Calculated properties

CrCoMgS₄ in Imma by r2SCAN shifted to the HSE06 gap => refractive index n (λ → ∞) 2.81, optical dielectric constant 7.91, 589 nm refractive index 3.28, Δn (long-wavelength limit) 0.109, refractive-index anisotropy at 589 nm 0.175, direct absorption edge (α = 1 μm⁻¹) 2.18 eV
In3SeCl7 in P3m1 by r2SCAN+rVV10 shifted to the HSE06 gap => refractive index n (λ → ∞) 1.96, optical dielectric constant 3.83, 589 nm refractive index 2.02, Δn (long-wavelength limit) 0.032, refractive-index anisotropy at 589 nm 0.034, Abbe value 22
AgCsH₂I₄ in I222 by r2SCAN+rVV10 shifted to the HSE06 gap => refractive index n (λ → ∞) 1.99, optical dielectric constant 3.96, 589 nm refractive index 2.07, Δn (long-wavelength limit) 0.280, refractive-index anisotropy at 589 nm 0.331, Abbe value 18
HgNaK₂F₆ in P2₁/c by r2SCAN shifted to the HSE06 gap => refractive index n (λ → ∞) 1.69, optical dielectric constant 2.86, 589 nm refractive index 1.64, Δn (long-wavelength limit) 0.128, refractive-index anisotropy at 589 nm 0.261, direct absorption edge (α = 1 μm⁻¹) 1.41 eV
C19H14IN in P-1 by r2SCAN+rVV10 shifted to the HSE06 gap => refractive index n (λ → ∞) 1.94, optical dielectric constant 3.75, 589 nm refractive index 2.05, Δn (long-wavelength limit) 0.416, refractive-index anisotropy at 589 nm 0.572, Abbe value 8.3
H₃O₉NdS₂ in P2₁/c by r2SCAN+rVV10 shifted to the HSE06 gap => refractive index n (λ → ∞) 1.67, optical dielectric constant 2.79, 589 nm refractive index 1.68, Δn (long-wavelength limit) 0.023, refractive-index anisotropy at 589 nm 0.025, Abbe value 73
Rb4PdSi2O7 in P-1 by r2SCAN shifted to the HSE06 gap => refractive index n (λ → ∞) 1.64, optical dielectric constant 2.68, 589 nm refractive index 1.66, Δn (long-wavelength limit) 0.132, refractive-index anisotropy at 589 nm 0.152, Abbe value 38
Rb2PuF6 in P-3m1 by r2SCAN shifted to the HSE06 gap => refractive index n (λ → ∞) 1.50, optical dielectric constant 2.24, 589 nm refractive index 1.51, Δn (long-wavelength limit) 0.038, refractive-index anisotropy at 589 nm 0.041, Abbe value 78
BiLuCl₆ in C2 by r2SCAN+rVV10 shifted to the HSE06 gap => refractive index n (λ → ∞) 1.92, optical dielectric constant 3.68, 589 nm refractive index 1.97, Δn (long-wavelength limit) 0.062, refractive-index anisotropy at 589 nm 0.069, Abbe value 24
PdPaGeH in P3m1 by r2SCAN shifted to the HSE06 gap+SOC => refractive index n (λ → ∞) 6.50, optical dielectric constant 42.3, 589 nm refractive index 3.78, Δn (long-wavelength limit) 1.233, refractive-index anisotropy at 589 nm 0.389, direct absorption edge (α = 1 μm⁻¹) 0.40 eV
CeNaRbO₃ in P2₁/m by r2SCAN shifted to the HSE06 gap => refractive index n (λ → ∞) 1.81, optical dielectric constant 3.27, 589 nm refractive index 1.85, Δn (long-wavelength limit) 0.136, refractive-index anisotropy at 589 nm 0.155, Abbe value 25
HSCl₇ in P1̄ by r2SCAN+rVV10 shifted to the HSE06 gap => refractive index n (λ → ∞) 2.01, optical dielectric constant 4.03, 589 nm refractive index 2.12, Δn (long-wavelength limit) 0.441, refractive-index anisotropy at 589 nm 0.518, Abbe value 11
elpasolite CeLiCs₂Br₆ by r2SCAN+U shifted to the HSE06 gap => refractive index n (λ → ∞) 1.67, optical dielectric constant 2.78, 589 nm refractive index 1.69, Abbe value 51, direct absorption edge (α = 1 μm⁻¹) 6.10 eV, calculated onset–gap separation (E_onset − E_gap) 1.30 eV
CdCa₂Cs₃F₉ in P3̄m1 by r2SCAN shifted to the HSE06 gap => refractive index n (λ → ∞) 1.52, optical dielectric constant 2.31, 589 nm refractive index 1.53, Δn (long-wavelength limit) 0.000, refractive-index anisotropy at 589 nm 0.000, Abbe value 86
VTi₃Li₃O₈ in C2/m by r2SCAN+U shifted to the HSE06 gap => refractive index n (λ → ∞) 2.51, optical dielectric constant 6.31, Δn (long-wavelength limit) 0.902, refractive-index anisotropy at 589 nm 0.521, direct absorption edge (α = 1 μm⁻¹) 1.33 eV
C₈H₉BCuF₆N₄ in P4/nbm by r2SCAN+rVV10 shifted to the HSE06 gap => refractive index n (λ → ∞) 1.58, optical dielectric constant 2.49, 589 nm refractive index 1.60, Δn (long-wavelength limit) 0.007, refractive-index anisotropy at 589 nm 0.004, Abbe value 39
NpLaNa₂O₆ in P2₁/c by r2SCAN shifted to the HSE06 gap => refractive index n (λ → ∞) 2.03, optical dielectric constant 4.13, 589 nm refractive index 2.10, Δn (long-wavelength limit) 0.010, refractive-index anisotropy at 589 nm 0.011, Abbe value 19
InZnSbF₆ in P3 by r2SCAN+rVV10 shifted to the HSE06 gap => refractive index n (λ → ∞) 1.79, optical dielectric constant 3.19, 589 nm refractive index 1.84, Δn (long-wavelength limit) 0.066, refractive-index anisotropy at 589 nm 0.078, Abbe value 17
ReKO₂F₄ in P4̄2₁m by r2SCAN+rVV10 shifted to the HSE06 gap => refractive index n (λ → ∞) 1.63, optical dielectric constant 2.66, 589 nm refractive index 1.66, Δn (long-wavelength limit) 0.016, refractive-index anisotropy at 589 nm 0.019, Abbe value 32
Ca₂Rb₂CsF₇ in I4/mmm by r2SCAN shifted to the HSE06 gap => refractive index n (λ → ∞) 1.45, optical dielectric constant 2.12, 589 nm refractive index 1.46, Δn (long-wavelength limit) 0.003, refractive-index anisotropy at 589 nm 0.003, Abbe value 94
RbKUBr6 in P-31c by r2SCAN+U shifted to the HSE06 gap => refractive index n (λ → ∞) 1.66, optical dielectric constant 2.76, 589 nm refractive index 1.69, Δn (long-wavelength limit) 0.008, refractive-index anisotropy at 589 nm 0.008, Abbe value 27
axinite-(Fe) (Al₂FeCa₂HSi₄BO₁₆) by r2SCAN+U shifted to the HSE06 gap => refractive index n (λ → ∞) 1.67, optical dielectric constant 2.80, 589 nm refractive index 1.69, Δn (long-wavelength limit) 0.012, refractive-index anisotropy at 589 nm 0.013, Abbe value 68 [experimental value: size of the birefringence 0.01 (axinite, at 589 nm)]
Na₃CoAsO₇C in P2₁ by r2SCAN+U shifted to the HSE06 gap => refractive index n (λ → ∞) 1.65, optical dielectric constant 2.72, 589 nm refractive index 1.67, Δn (long-wavelength limit) 0.077, refractive-index anisotropy at 589 nm 0.080, Abbe value 45
PuRb₃F₇ in Cm by r2SCAN shifted to the HSE06 gap => refractive index n (λ → ∞) 1.44, optical dielectric constant 2.07, 589 nm refractive index 1.45, Δn (long-wavelength limit) 0.012, refractive-index anisotropy at 589 nm 0.013, Abbe value 72
Sc₂Ba₂O₅ in P4/mmm by r2SCAN shifted to the HSE06 gap => refractive index n (λ → ∞) 1.97, optical dielectric constant 3.90, 589 nm refractive index 2.02, Δn (long-wavelength limit) 0.002, refractive-index anisotropy at 589 nm 0.001, Abbe value 33
V₂ZrSrO₈ in C2/m by r2SCAN shifted to the HSE06 gap => refractive index n (λ → ∞) 1.95, optical dielectric constant 3.79, 589 nm refractive index 2.00, Δn (long-wavelength limit) 0.061, refractive-index anisotropy at 589 nm 0.059, Abbe value 25
PbFeNpO6 in P-31c by r2SCAN+U shifted to the HSE06 gap => refractive index n (λ → ∞) 2.36, optical dielectric constant 5.55, 589 nm refractive index 2.68, Δn (long-wavelength limit) 0.121, refractive-index anisotropy at 589 nm 0.240, direct absorption edge (α = 1 μm⁻¹) 2.08 eV
BiTlLiK in R3m by r2SCAN+rVV10 shifted to the HSE06 gap => refractive index n (λ → ∞) 3.55, optical dielectric constant 12.6, 589 nm refractive index 4.43, Δn (long-wavelength limit) 0.295, refractive-index anisotropy at 589 nm 1.083, direct absorption edge (α = 1 μm⁻¹) 1.22 eV
VCs₃O₃S in P2₁/m by r2SCAN+rVV10 shifted to the HSE06 gap => refractive index n (λ → ∞) 1.88, optical dielectric constant 3.52, 589 nm refractive index 1.93, Δn (long-wavelength limit) 0.059, refractive-index anisotropy at 589 nm 0.085, Abbe value 24
C₅H₇CdCl₂N₃O₃ in P1̄ by r2SCAN+rVV10 shifted to the HSE06 gap => refractive index n (λ → ∞) 1.80, optical dielectric constant 3.23, 589 nm refractive index 1.87, Δn (long-wavelength limit) 0.346, refractive-index anisotropy at 589 nm 0.434, Abbe value 12
Cr₂Cu₃CaSb₂O₁₂ in Pn3̄ by r2SCAN+U shifted to the HSE06 gap => refractive index n (λ → ∞) 2.11, optical dielectric constant 4.47, 589 nm refractive index 2.18, Abbe value 21, direct absorption edge (α = 1 μm⁻¹) 3.34 eV, calculated onset–gap separation (E_onset − E_gap) 0.05 eV
Cu3B6O12·H2O in Fdd2 by r2SCAN shifted to the HSE06 gap => refractive index n (λ → ∞) 1.79, optical dielectric constant 3.20, 589 nm refractive index 1.82, Δn (long-wavelength limit) 0.037, refractive-index anisotropy at 589 nm 0.045, Abbe value 34